- AlGa3BN5 (space group R3m, rhombohedral): DFT (LDA) orientationally averaged effective hole mass (harmonic average) 0.575 mₑ
- BiSb3Se4Te2 (space group Pm, monoclinic): r2SCAN+rVV10 orientationally averaged effective hole mass (harmonic average) 0.307 mₑ